compound & symmetry & theory & remark & total spin moment [μB per formula unit] \\
\hline
CuSnO3 & Pmma & PBEsol+SOC & another spin order may be lower & 0.98 \\